When Y2InGa3 (Fmmm) is calculated with r2SCAN meta-GGA, the crystal density is 6.23 g/cm³.
When ZrZnIn2 (P4/mmm) is calculated with r2SCAN meta-GGA, the EFG tensor eigenvalue Vzz for Zr is 0.84 ×10²¹ V/m², the asymmetry parameter of the electric field gradient at Zr is 0.00, the Zr quadrupolar coupling constant CQ (absolute value) is 3.58 MHz, the highest-frequency Zr NQR line is 1.07 MHz, the EFG tensor eigenvalue Vzz for Zn is 4.80 ×10²¹ V/m² and the asymmetry parameter of the electric field gradient at Zn is 0.00.
When trigonal MgBr2 (0001) on monoclinic ZrS3 (001) is calculated with r²SCAN+rVV10, the separation work is 0.211 J m⁻², the d_min (film–substrate) is 3.61 Å and the interfacial dipole is -0.00950 eV.
When a (10-11)-oriented AlPO4 surface (P6_422) is calculated with r2SCAN meta-GGA, the surface energy γ is 1.30 J m⁻².
We ran B3LYP on cubic CaZrO3 (Pm-3m) and found that its formation energy is -3.44 eV atom⁻¹. In experiments on CaZrO3 (Pnma), the formation enthalpy is -3.6625 eV/atom (298 K).
When Sc6WO12 (R-3) (at 3 GPa) is calculated with HSE06 hybrid DFT, the calculated direct band gap is 4.358 eV.
When BaIn2Te2Se2 (Cccm) (at 600 K) is calculated with r²SCAN+rVV10, the cubic anharmonic force as a percentage of the harmonic force at classical thermal displacements is 29, the percentage share of four-phonon interactions in the scattering of heat-conducting phonons is 15 and the Wigner coherence term as a percentage of total κL is 16.
We ran r²SCAN+U on Al2VF9 (P-3m1) (remark: has imaginary modes) and found that its most imaginary phonon frequency is -66 1/cm, its highest phonon frequency ω_max is 779 1/cm and its maximum longitudinal phonon frequency at the Gamma point is 779 1/cm.
When Mo2Rh2Pt (C2/c) is calculated with r2SCAN meta-GGA, the ε″ (interband, 3 eV) is 32 and the ε″ (interband, 5 eV) is 10.
We ran rMS-RPBEl on HfZn2Ga (F222) (remark: doubtful: the cell and its end members may not have kept one structure) and found that its energy of mixing ΔE_mix (reference states: HfGa3 and HfZn3, both in space group I4/mmm) is 86.21 meV/atom.
When Al4Se3S (Cm) is calculated with r²SCAN+D4 (remark: doubtful), the electron effective mass is 0.48 m0.
When an O_N center in cubic BN is calculated with r2SCAN meta-GGA, the ε(+/−) − Ev is 4.83 eV.
We ran vdW-DF3-opt1 on a Cu_Au center in PdAuAg6 (P-6m2) (1 in 6) and found that its DOS near EF (about ±0.4 eV) is 0.273 states/eV per atom.
We ran r2SCAN meta-GGA on FeCuAl2 (Fm-3m) and found that its ε1 at 633 nm is -5.1 and its imaginary part of the relative permittivity at 633 nm is 27.
We ran r2SCAN meta-GGA on U2PH2Se (P-3m1) and found that its DOS-weighted average of E − EF over occupied H 1s states is -4.52 eV, its 4p orbital population per Se atom (occupied states) is 4.3 and its DOS-weighted average of E − EF over occupied Se 4p states is -3.95 eV.
We ran PBEsol+DMFT on Pd4CuAg (C2/m) and found that its long-time d-shell moment in the paramagnet (maximum over sites) is 0.081 μ_B, its maximum short-time (τ = 0) d-shell moment is 0.640 μ_B and its m*/m_band is 1.113.